tetragonal BaGa2 (I41/amd)
functional: WC
unit cell volume (12 atoms): 331.4 Å³
volume per atom: 27.62 Å³

Hf2TiS6 (C2/m)
functional: DFT (LDA)
cell volume (Z = 2): 351.9 Å³

LiNb3O8 (Cm)
functional: DFT-PBEsol
unit cell volume (24 atoms): 317.7 Å³

orthorhombic CsAl3Si (Pnma)
functional: DFT (r2SCAN)
cell volume V (20 atoms): 589.0 Å³

tetragonal LaYSbO4I (I4/mmm)
functional: DFT (r2SCAN)
cell volume V: 590.7 Å³
number of atoms in the cell: 32
volume per atom: 18.46 Å³

zinc-blende GaP
functional: PET-OMAD-S+D3(BJ) (machine-learned potential)
cell volume: 156.4 Å³
number of formula units Z: 4
volume per atom: 19.54 Å³

rock-salt PbTe (Fm-3m)
functional: r2SCAN+rVV10
cell volume V (8 atoms): 274.3 Å³
volume per atom: 34.29 Å³

Cu2HfP2 (P-3m1)
functional: hybrid DFT (HSE06)
unit cell volume: 77.15 Å³
number of atoms in the cell: 5
volume per atom: 15.43 Å³

monoclinic Na2BiNpSe4 (P2/m)
functional: r2SCAN+rVV10
cell volume V: 212.5 Å³
number of formula units Z: 1

orthorhombic K2O2 (Immm)
functional: r2SCAN+rVV10
cell volume V (8 atoms): 148.2 Å³
volume per atom: 18.53 Å³

orthorhombic SnSiO4 (Cmmm)
functional: DFT (r2SCAN)
unit cell volume: 118.6 Å³
number of formula units Z: 2

tetragonal Hf3TaCN3 (P4/mmm)
functional: HISS
unit cell volume (8 atoms): 90.88 Å³

Sr2CuAg3Te4 (C222)
functional: hybrid DFT (HSE06)
volume of the unit cell: 544.5 Å³
number of formula units Z: 2

orthorhombic BaMg2S3 (Cmc21)
functional: DFT (r2SCAN)
unit-cell volume: 658.6 Å³
number of atoms in the cell: 24

NiPtF6 (R-3)
functional: hybrid DFT (HSE06)
conventional cell volume (hexagonal axes, Z = 3): 301.1 Å³
volume per atom: 12.55 Å³

monoclinic Hf2ScRu4In (P2/m)
functional: hybrid DFT (HSE06)
unit-cell volume: 263.3 Å³
number of formula units Z: 2
volume per atom: 16.45 Å³

rhombohedral Ge2Sb2Te3 (R-3m)
functional: rev-vdW-DF2
unit cell volume (hexagonal axes): 597.9 Å³
number of atoms in the cell: 21

tetragonal OsO4 (I-42m)
functional: PET-OMat-S+D3(BJ) (machine-learned potential)
unit cell volume (10 atoms): 165.2 Å³

hexagonal Mg3N2 (P63/mmc)
functional: hybrid DFT (HSE06)
conventional cell volume: 124.6 Å³
number of atoms in the cell: 10

hexagonal Zr6ZnBi2 (P-62m)
functional: DFT (r2SCAN)
unit-cell volume: 204.8 Å³
number of atoms in the cell: 9

rock-salt LaN (Fm-3m)
functional: DFT-PBEsol
cell volume: 144.5 Å³
number of atoms in the cell: 8
volume per atom: 18.06 Å³

trigonal TiMoVO6 (P-31c)
functional: DFT (r2SCAN)
cell volume V (Z = 2): 185.6 Å³

tetragonal Ti5Ir3 (P4/mmm)
functional: r2SCAN+rVV10
volume of the unit cell: 120.1 Å³
number of atoms in the cell: 8
volume per atom: 15.02 Å³

monoclinic SnGe7O8 (Cm)
functional: rVV10
volume of the unit cell: 547.3 Å³
number of formula units Z: 2

Ba3RaPd2O6 (C2)
functional: hybrid DFT (HSE06)
unit cell volume: 424.9 Å³
number of formula units Z: 2
volume per atom: 17.70 Å³

monoclinic TeSe4 (Cc)
functional: r2SCAN+D4
unit cell volume: 658.2 Å³
number of atoms in the cell: 20
volume per atom: 32.91 Å³

monoclinic TcO(SO4)·H2O (Cc)
functional: DFT (r2SCAN)
unit-cell volume: 459.6 Å³
number of formula units Z: 4
volume per atom: 11.49 Å³

orthorhombic BaNi2Cl6 (Pnma)
functional: r2SCAN+U
unit cell volume (36 atoms): 852.5 Å³

tetragonal GeBi2Se2Te2 (I-4m2)
functional: DFT-PBEsol
cell volume V (14 atoms): 406.8 Å³

hexagonal BaPdO3 (P63/mmc)
functional: WC
unit cell volume (10 atoms): 145.9 Å³

rhombohedral CaMnF6 (R-3)
functional: hybrid DFT (HSE06)
remark: doubtful: two programs disagree under PBEsol
volume of the unit cell (hexagonal axes, 24 atoms): 376.0 Å³

trigonal Sb4Se4BrCl3 (P3m1)
functional: PET-OMat-S+D3(BJ) (machine-learned potential)
conventional cell volume: 341.0 Å³
number of formula units Z: 1